Crystal & Symmetry & Functional & Result \\
\hline
chromium titanium oxide Cr$_2$TiO$_5$ & Cmcm & hybrid DFT (HSE06) & volume of the unit cell 349.4 Å³; number of formula units Z 4 \\
beta-Sn & - & DFT (r2SCAN) & volume of the unit cell (4 atoms) 110.2 Å³; volume per atom 27.56 Å³ \\
yttrium copper oxide YCu$_3$O$_3$ & P2/c & DFT (r2SCAN) & volume of the unit cell (Z = 2) 190.0 Å³ \\
LaB4 & P4/mbm & revTPSS & volume of the unit cell (20 atoms) 220.4 Å³ \\